DFT results

| crystal | symmetry | functional | lowest zone-center optical phonon frequency from r2SCAN (imaginary modes shown as negative) [cm⁻¹] | ω_max(Γ) (r2SCAN, no LO-TO splitting) [cm⁻¹] | minimum r2SCAN phonon frequency at cell-doubling zone-boundary points (negative if imaginary) [cm⁻¹] | frequency of the leading phonon instability in r²SCAN (negative, 0 if no mode is unstable) [cm⁻¹] | r²SCAN maximum phonon frequency ω_max [cm⁻¹] | average phonon frequency ⟨ω⟩ calculated with r2SCAN [cm⁻¹] |
|---|---|---|---|---|---|---|---|---|
| Ga2Tc4Nb3 | I4/mmm | r2SCAN, harmonic | 75 | 288 | 36 | 0 | 292 | 188 |